Computed values

## CoAlSi [F-43m]
r2SCAN meta-GGA results
elastic constant (C11): 234 GPa
elastic constant (C12): 122 GPa
elastic constant (C44): 65.4 GPa

## Mg4NiPtIn2 [P-6m2]
r2SCAN meta-GGA results
elastic constant (C11): 142 GPa
elastic constant (C12): 88.5 GPa
elastic constant (C13): 38.9 GPa
elastic constant (C33): 120 GPa
elastic constant (C44): 33.9 GPa

## FeCr2Se4 [C2/m]
r2SCAN meta-GGA results
elastic constant (C46): -11.2 GPa

## YbFe2Si2 [I4/mmm]
r2SCAN meta-GGA results
elastic constant (C11): 133 GPa
elastic constant (C12): 105 GPa
elastic constant (C13): 62.2 GPa
elastic constant (C33): 216 GPa
elastic constant (C44): 76.9 GPa
elastic constant (C66): 84.1 GPa

## Nb2PdS6 [C2/m]
r²SCAN+rVV10 results
elastic constant (C44): 26.9 GPa
elastic constant (C55): 18.5 GPa
elastic constant (C66): 11.0 GPa
elastic constant (C15): 4.8 GPa
elastic constant (C25): 2.8 GPa
elastic constant (C35): 18.4 GPa

## Bi3SbAs4 [Pm-3m]
r²SCAN+rVV10 results
elastic constant (C11): 191 GPa
elastic constant (C12): 13.4 GPa
elastic constant (C44): 26.2 GPa

## Mg2GeO4 [Fddd]
r2SCAN meta-GGA results
elastic constant (C11): 167 GPa
elastic constant (C12): 53.4 GPa
elastic constant (C13): 97.9 GPa
elastic constant (C22): 278 GPa
elastic constant (C23): 40.6 GPa
elastic constant (C33): 286 GPa

## PrAgAs2 [Pnma]
r2SCAN meta-GGA results
elastic constant (C44): 60.7 GPa
elastic constant (C55): 43.4 GPa
elastic constant (C66): 43.5 GPa

## C11H11ClO3 [P21]
r²SCAN+rVV10 results
elastic constant (C46): 2.9 GPa

## MoPt12Al3 [P4/mmm]
r2SCAN meta-GGA results
elastic constant (C11): 353 GPa
elastic constant (C12): 202 GPa
elastic constant (C13): 200 GPa
elastic constant (C33): 350 GPa
elastic constant (C44): 112 GPa
elastic constant (C66): 118 GPa

## Ba3MgMo2O9 [C2]
r²SCAN+U and HSE06 results
elastic constant (C44): 76.0 GPa
elastic constant (C55): 73.1 GPa
elastic constant (C66): 79.9 GPa
elastic constant (C15): 12.0 GPa
elastic constant (C25): -7.3 GPa
elastic constant (C35): 5.1 GPa

## Ba2CaIn2Bi4 [C2/m]
r²SCAN+rVV10 results
elastic constant (C11): 50.9 GPa
elastic constant (C12): 21.7 GPa
elastic constant (C13): 18.2 GPa
elastic constant (C22): 56.5 GPa
elastic constant (C23): 34.7 GPa
elastic constant (C33): 36.0 GPa

## La3Ni4Si2 [C2/m]
r2SCAN meta-GGA results
elastic constant (C46): -5.2 GPa

## YScNi2Ga2 [P-3m1]
r2SCAN meta-GGA results
elastic constant (C11): 195 GPa
elastic constant (C12): 97.5 GPa
elastic constant (C13): 65.9 GPa
elastic constant (C33): 126 GPa
elastic constant (C44): 38.9 GPa
elastic constant (C14): 5.6 GPa

## Fe2Co2Ge [R-3m]
r2SCAN meta-GGA results
elastic constant (C11): 345 GPa
elastic constant (C12): 121 GPa
elastic constant (C13): 98.7 GPa
elastic constant (C33): 332 GPa
elastic constant (C44): 74.1 GPa
elastic constant (C14): -40.0 GPa

## Na2Ca3B5O8(SO4)2(OH)2Cl [C2/c]
r2SCAN meta-GGA results
elastic constant (C11): 144 GPa
elastic constant (C12): 37.9 GPa
elastic constant (C13): 24.2 GPa
elastic constant (C22): 97.3 GPa
elastic constant (C23): 24.7 GPa
elastic constant (C33): 109 GPa

## MgV2O2F6 [P1]
r²SCAN+U results
elastic constant (C11): 67.8 GPa
elastic constant (C12): 20.7 GPa
elastic constant (C13): 22.0 GPa
elastic constant (C22): 93.5 GPa
elastic constant (C23): 19.8 GPa
elastic constant (C33): 54.0 GPa

## Pt2IrTe6 [P-31m]
r²SCAN+rVV10 results
elastic constant (C11): 170 GPa
elastic constant (C12): 55.7 GPa
elastic constant (C13): 31.1 GPa
elastic constant (C33): 59.4 GPa
elastic constant (C44): 33.1 GPa
elastic constant (C15): 15.8 GPa

## MgZnSe2 [Pna21]
r²SCAN+rVV10 results
elastic constant (C44): 19.1 GPa
elastic constant (C55): 17.9 GPa
elastic constant (C66): 21.2 GPa

## Li(NH3)B3H8 [Cc]
r²SCAN+rVV10 results
elastic constant (C11): 16.1 GPa
elastic constant (C12): 5.0 GPa
elastic constant (C13): 6.3 GPa
elastic constant (C22): 18.2 GPa
elastic constant (C23): 9.6 GPa
elastic constant (C33): 16.9 GPa

## CrTi6O12 [P-1]
r²SCAN+U results
elastic constant (C44): 103 GPa
elastic constant (C55): 98.8 GPa
elastic constant (C66): 115 GPa
elastic constant (C14): -13.2 GPa
elastic constant (C15): 5.2 GPa
elastic constant (C16): 6.4 GPa

## MoO(SO4) [P-1]
r²SCAN+U results
elastic constant (C24): -13.8 GPa
elastic constant (C25): 26.1 GPa
elastic constant (C26): -44.0 GPa
elastic constant (C34): 25.3 GPa
elastic constant (C35): -35.4 GPa
elastic constant (C36): -41.3 GPa

## NiPd2Cu6 [C2/m]
r2SCAN meta-GGA results
elastic constant (C11): 210 GPa
elastic constant (C12): 155 GPa
elastic constant (C13): 147 GPa
elastic constant (C22): 209 GPa
elastic constant (C23): 149 GPa
elastic constant (C33): 219 GPa

## La7RhPt4 [Cm]
r2SCAN meta-GGA results
elastic constant (C11): 87.4 GPa
elastic constant (C12): 50.9 GPa
elastic constant (C13): 42.0 GPa
elastic constant (C22): 91.5 GPa
elastic constant (C23): 40.0 GPa
elastic constant (C33): 79.9 GPa